First-principles data

Formula	Space group	System	Method	Remark	Result	lab value
Tl3SeO4F	P-43m, cubic	-	r²SCAN shifted to the HSE06 gap	-	onset of direct absorption at 10 per μm 4.25 eV; direct absorption at 589 nm 0.00 per μm; efficiency of an ideal solar cell 0.5 μm thick by direct absorption 0.0 %	-
HgCdMgS3	P3m1, trigonal	-	PBEsol	doubtful	mean electronic relative permittivity 6.979; mean lattice thermal conductivity at 300 K 3.341 W/(m K); lattice thermal conductivity across the c axis at 300 K 4.178 W/(m K); lattice thermal conductivity along the c axis at 300 K 1.667 W/(m K); mean lattice thermal conductivity at 300 K with a single isotope of each element 3.406 W/(m K); long-wavelength refractive index (mean over directions) 2.642	-
MnRb2GeCl6	Fm-3m, cubic	-	r²SCAN+U+rVV10	-	formation energy -1.68 eV/atom	-
SnBa3S4	Pmm2, orthorhombic	-	r²SCAN and r²SCAN+rVV10	signs depend on the cell's orientation	Pockels coefficient (r51) 29.7 pm/V; Pockels coefficient (r13) 10.2 pm/V; Pockels coefficient (r33) 3.67 pm/V; Pockels coefficient (r23) -1.35 pm/V; Pockels coefficient (r42) 0.43 pm/V	-
novgorodovaite (Ca2(C2O4)Cl2·2H2O)	-	F_O center, 4h site at (0, 0.19, 0.5), in equilibrium with the host's decomposition products	r²SCAN with HSE06 band edges	-	formation energy with Fermi level in mid gap 2.19 eV	-
Ir3Re	P63/mmc, hexagonal	-	r²SCAN	-	wavelength (dip in reflectance) 690 nm; reflectance (dip in reflectance) 56 %	-
Pd8SiAs2	C2/m, monoclinic	-	r²SCAN	-	mean Bader basin volume (Pd) 15.8 Å³; mean Bader basin volume (Si) 10.7 Å³; mean Bader basin volume (As) 14.2 Å³	-
Pr2CoTiO6	P21/c	-	r²SCAN+U	4f levels left out	energy above hull 0.0 meV/atom; density 6.58 g/cm³; net moment without 4f moments 0.00 μB per formula unit	-
Ga2FeBa4S6F4	Pnma, orthorhombic	-	r²SCAN	-	electron mass (along c) 2.6 m_e; electron mass (along a) 45 m_e	-
Ga2BaH2	P-3m1, trigonal	-	HSE06 + spin-orbit coupling	-	undoped carriers of each sign (300 K) 6.7e+19 per cm³; undoped carriers of each sign (600 K) 8.1e+19 per cm³; undoped carriers of each sign (900 K) 1e+20 per cm³	-
Pa2CaSe6	C2/m, monoclinic	-	r²SCAN+rVV10	-	distance to the next valence band 0.00 eV	-
Fm-3m BaSe(100) on P-421m BaS3(100), fit 2	-	-	r²SCAN+rVV10	-	work of separation 0.421 J/m²; shortest distance across 3.02 Å; interface dipole -0.531 eV	-
Aea2 Si2CN4(100) on R3m GeTe(11-20)	-	-	r²SCAN+rVV10 with HSE06 band edges	-	valence offset (film less substrate) -2.12 eV; conduction offset (film less substrate) 2.94 eV	-
La6UO12	R-3	+1.5% biaxial strain in the (0001) plane	r²SCAN	-	computed smallest direct gap 2.234 eV	-
Zn8Cu2Pt	Imm2, orthorhombic	-	r²SCAN	-	interband ε2 (3 eV) 14; interband ε2 (5 eV) 4.6	-
Sc2Se3	C2/c	-	PBEsol0	-	computed smallest direct gap 2.298 eV	Sc2Se3 (Fddd): band gap = 2.13 eV